First-principles data

| Crystal | Symmetry | System | Theory | Computed band gap E<sub>g</sub> [eV] |
|---|---|---|---|---|
| Fe1 Ti4 | I4/m | +1.6% (001) biaxial strain | AM05 | 0.00 |
| Ba5 O1 Sb2 Se1 | P4/mmm | cell parameters taken from Ba<sub>5</sub>Bi<sub>2</sub>OSe | TPSSh | 1.14 |
| Ag1 Cu1 Se4 Y2 | Cm | - | DD-r²SCANH | 2.50 |
| La1 O6 Ru2 Sc1 | C2/m | - | rSCAN | 0.00 |
| Au2 In1 Th1 | - | (110) slab, about 12 Å thick, with silver in place of the outermost gold | HSEsol | 0.00 |
| Au1 Cl2 H1 Na4 | P2/m | - | r²SCAN0 | 3.67 |
| Ba2CuF6 | Cmce | - | r²SCAN0 | 6.33 |
| Be2 F5 Rb1 | C2 | - | r2SCAN meta-GGA | 8.22 |